{"formula": "Ga2 Pd1 Si1 Sr1", "sg": "Imm2", "xc": "r2SCAN meta-GGA", "quadrupole coupling size (Pd) [MHz]": 52.9, "highest NQR line (Pd) [MHz]": 15.7, "field gradient Vzz (Si) [×10²¹ V/m²]": -1.73, "field gradient's asymmetry (Si)": 0.42}
{"formula": "C12H12N2S2", "sg": "P21/c", "xc": "r²SCAN+rVV10", "quadrupole coupling size (S) [MHz]": 36.9, "highest NQR line (S) [MHz]": 20.5}